First-principles data

DFT-PBEsol run on rhombohedral CsRb2Au3Bi2 (#166) finished: volume = 33.6 Å^3/atom
DFT-r2SCAN run on CaIrIn2 (Cmcm) finished: density of states within about 0.2 eV of the Fermi energy = 0.451 states/eV per atom
DFT-r2SCAN run on monoclinic VMn3P4 (#6) finished: Mn–P nearest-neighbor distance = 2.32 Å, V–P nearest-neighbor distance = 2.36 Å
DFT-r2SCAN run on tetragonal Fe2MnAl(101) surface (#107), Mn-terminated, with Fe beneath and, on the other side, Fe-terminated, with Al beneath finished: surface energy averaged over both terminations = 2.18 J/m^2, mean tensile surface stress averaged over in-plane directions = 1.7 N/m
r2SCAN+rVV10 run on tetragonal FrEuCl3 (#140) finished: Eu–Cl nearest-neighbor distance = 2.81 Å, Fr–Cl nearest-neighbor distance = 3.62 Å
DFT-r2SCAN run on monoclinic Sr2Al2Ge3 (#12) (remark: metallic, and in good metals electrons carry most of the heat) finished: Pugh's ratio B/G = 1.58, longitudinal elastic wave velocity (v_l) = 4.73 km/s, transverse wave speed c_T = 2.77 km/s, mean sound velocity v_m = 3.08 km/s, characteristic Debye temperature Θ = 313 K, glass limit of κ_lat = 0.67 W m-1 K-1
DFT-HSE06 run on tetragonal ordered Hg0.2Zn0.8S (#82), neutral Hg vacancy (V_Hg), 40 atoms/cell (remark: doubtful: the run may have ended in a false, metastable or unconverged electronic or spin state) finished: calculated largest E_g near the Fermi energy = 2.606 eV, calculated electronic gap between occupied and empty levels = 0.000 eV, net μ_spin per cell = 0.250 Bohr magnetons, highest spin moment of any atom = 0.045 Bohr magnetons
DFT-r2SCAN run on tetragonal V4Pt5Zn (#123) finished: absolute value of the spin moment μ_S at the V site (SOC included) = 1.16 Bohr magnetons
r2SCAN+rVV10 with HSE06 band edges run on Fm-3m YSe(100) on P-3m1 Nd2O2S(0001) (remark: this method failed a lab check: a barrier's change between two metals on one substrate; 4f levels left out) finished: barrier height Φ_Bn = 0.58 eV, barrier height Φ_Bp = 3.31 eV
r2SCAN with HSE06 band edges run on rhombohedral ZnInGaO4 (#160), H on the O site (H_O), Wyck. 3a, frac. coords. 0 0 0.36, most defect-favoring growth limit (remark: further charges may be stable) finished: defect formation energy of the +1 charge state for E_F at the valence band edge = -1.51 eV, defect formation energy of the 0 charge state for E_F at the valence band edge = 1.47 eV
HSE06+SOC run on hexagonal KCoCl3 (#194) finished: highest spin moment of any atom = 2.672 Bohr magnetons, largest magnitude of the atomic orbital moment μ_L = 0.187 Bohr magnetons
DFT-r2SCAN run on BaLaGaO4 (P212121) finished: position of the strongest infrared absorption band = 292 1/cm, intensity of the strongest infrared line = 386 km/mol, summed IR intensity ΣI_IR = 5291 km/mol, maximum polar-mode LO frequency ω_LO = 703 1/cm